## Cu2CaP2 in No. 139, neutral Cu vacancy, 25-atom cell
DFT-LDA results
density of states within about 0.4 eV of the Fermi level: 0.242 states/eV per atom

## TiICl2 in P-1
r2SCAN+U+rVV10 results
magnetisation: 0.099 T

## 1L-indium oxychloride/1L-zirconium disulfide
r2SCAN+rVV10 with HSE06 band edges results
electron barrier from the lower sheet into the upper: 0.574 eV

## niobium diselenide/single-layer titanium trisulfide
r2SCAN+rVV10 results
unrelaxed work of separation: 0.299 J/m²
spacing: 3.351 Å
work function of the contact: 5.790 eV
change of vacuum level on adding the sheet: -0.211 eV

## Fe3MnP2 in No. 6
r²SCAN results
nearest neighbours (Fe–P): 2.18 Å
nearest neighbours (Mn–P): 2.42 Å

## CrScTeO6 in No. 163
r2SCAN+U shifted to the HSE06 gap results
refractive index at long wavelengths: 2.01
electronic permittivity: 4.04
refractive index at 589 nm: 2.05
birefringence at long wavelengths: 0.096
birefringence at 589 nm: 0.104
Abbe number: 36

## C8H17N5O2 in No. 2
r2SCAN+rVV10 results
mean electron mass: 8.20 m_e

## Mg2Si in Fm-3m, interstitial Li, in the growth that favours it most
r2SCAN with HSE06 band edges results
formation energy with Fermi level at valence band top (charge +1): -0.29 eV
formation energy with Fermi level at valence band top (charge 0): 0.26 eV

## Zr2CaF10 in No. 15, F vacancy
HSE results
transition level above valence band (+1/0): 6.95 eV
transition level below conduction band (+1/0): 1.24 eV
transition level above valence band (0/-1): 8.00 eV
transition level below conduction band (0/-1): 0.19 eV

## C49-TiSi2 on AlGaN2(10-10)
r2SCAN with HSE06 band edges results
remark: this method failed its lab check
electron barrier: 1.29 eV
hole barrier: 2.89 eV

## MoNb5Ti2 in No. 139, Hf replacing Nb (14-fold site), 1 in 20
SevenNet-l3i5 (machine-learned potential) results
substitution energy: 0.14 eV

## Zr5AlSb3 in P63/mcm, (10-11) surface, ending in Al over Zr
r²SCAN results
work function: 3.83 eV

## NaInAsO4F in No. 15
r²SCAN results
quadrupole coupling size (In): 148 MHz
highest NQR line (In): 24.5 MHz
field gradient Vzz (As): -1.60 ×10²¹ V/m²
field gradient's asymmetry (As): 0.17
quadrupole coupling size (As): 12.0 MHz
highest NQR line (As): 6.05 MHz

## ZnHg2Be3S6 in No. 156
r2SCAN+SOC results
volume: 18.6 Å³/atom

## Sc2PTe in No. 166
r²SCAN results
volume: 21.9 Å³/atom

## NiRh2Ir in Pmmm
r²SCAN results
resistivity times mean free path along worst axis: 8.55 ×10⁻¹⁶ Ω m²